We ran r²SCAN+rVV10 on monoclinic Pt3Te26 in C2/m and found that its cell volume V (Z = 2) is 1866 Å³.
When trigonal MgLaCuAs2 in P3m1 is calculated with r²SCAN, the volume of the unit cell is 111.7 Å³ and the number of atoms in the cell is 5.
When trigonal PtTe2 in P-3m1 is calculated with PBEsol, the volume of the unit cell is 72.60 Å³ and the number of formula units Z is 1.
When orthorhombic ZrTaAu8 in Cmmm is calculated with PET-OMAD-S (machine-learned potential), the cell volume (20 atoms) is 347.1 Å³ and the volume per atom is 17.36 Å³.
We ran r²SCAN on hexagonal Ta2BeB6 in P6/mmm and found that its unit cell volume (9 atoms) is 77.40 Å³ and its volume per atom is 8.600 Å³.
We ran r²SCAN on orthorhombic TiAuSi2 in Cmcm and found that its volume of the unit cell is 251.5 Å³ and its number of atoms in the cell is 16.
We ran r²SCAN+rVV10 on tetragonal TlLaTe4 in P4/nbm and found that its conventional cell volume (Z = 2) is 417.7 Å³ and its volume per atom is 34.81 Å³.
When orthorhombic B5N2P3 in Imm2 is calculated with PBE, the volume of the conventional unit cell is 185.5 Å³ and the number of atoms in the cell is 20.
We ran r²SCANh on orthorhombic I in Cmce and found that its unit cell volume (8 atoms) is 356.2 Å³.
We ran PBEsol on triclinic BaBSe3 in P1 and found that its cell volume V (Z = 2) is 278.8 Å³.
We ran r²SCAN+rVV10 on orthorhombic RbBaPS4 in Pnma and found that its unit-cell volume is 771.1 Å³ and its number of formula units Z is 4.
When monoclinic Li2CuCoO4 in P2/m is calculated with r²SCAN, the unit cell volume (8 atoms) is 65.92 Å³ and the volume per atom is 8.240 Å³.
When orthorhombic BaNiF4 in Cmc2_1 is calculated with PET-OMat-S (machine-learned potential), the volume of the conventional unit cell is 367.8 Å³ and the number of atoms in the cell is 24.
When C40 WSi2 is calculated with PET-OMat-S (machine-learned potential), the volume of the conventional unit cell is 122.6 Å³ and the number of atoms in the cell is 9.
When trigonal LiTi3S6 in P-3m1 is calculated with PBE+D3(BJ), the conventional cell volume (Z = 1) is 168.3 Å³ and the volume per atom is 16.83 Å³.
We ran HISS on trigonal SrMg2H6 in P-31m and found that its volume of the conventional unit cell (Z = 1) is 116.4 Å³.